Calculated properties

- Rb<sub>2</sub>S<sub>2</sub> (rubidium disulfide) [P-62m]: r2SCAN magnetization M 0.00 μB/atom
- InPd<sub>5</sub>Mn<sub>2</sub> [Pbam]: r2SCAN magnetization M 1.17 μB/atom
- Mn<sub>8</sub>LaP<sub>5</sub> [Pmmn]: r2SCAN magnetization M 0.15 μB/atom
- Ir<sub>3</sub>ScB<sub>2</sub> [P6/mmm]: r2SCAN (remark: the magnetic order is undecided) magnetization M 0.00 μB/atom
- Zn<sub>5</sub>Ag<sub>5</sub>Ca<sub>2</sub> [Pmmm]: r2SCAN+rVV10 magnetization M 0.00 μB/atom
- Cu3Co4ZrO12 [Im-3]: r2SCAN+U magnetization M 0.05 μB/atom
- Pb<sub>2</sub>O<sub>3</sub> (lead sesquioxide) [P2<sub>1</sub>/c]: HSE06 magnetization M 0.00 μB/atom
- Nb<sub>3</sub>YC<sub>3</sub> [C2/m]: r2SCAN magnetization M 0.00 μB/atom
- Co<sub>3</sub>Tl<sub>2</sub>Cl<sub>8</sub> [C2/m]: r2SCAN+U+rVV10 magnetization M 0.00 μB/atom
- Rb2NpO2F4 [C2/m]: r2SCAN+U magnetization M 0.11 μB/atom
- ordered Ba<sub>0.5</sub>Sr<sub>0.5</sub>ZrO<sub>3</sub> [P4/mmm]: r2SCANh magnetization M 0.00 μB/atom
- Y2Zr3Ga4 [P21/c]: r2SCAN magnetization M 0.25 μB/atom